Simulation summary

compound; space group; theory; plasmonic figure of merit −ε′/ε″ at 633 nm; percentage of solar radiation absorbed by an opaque slab [%]; light transmittance τv of a 10 nm layer [%]; spectral width of the indefinite-permittivity range [eV]; mean interband ε″ (800–2500 nm)
ordered Ba₀.₅Sr₀.₅In₂; #187; r2SCAN meta-GGA; 0.39; 39; 19; 0.00; 24
Sn3Te2Se; Immm; r²SCAN+rVV10; 0.22; 33; 10; 0.00; 38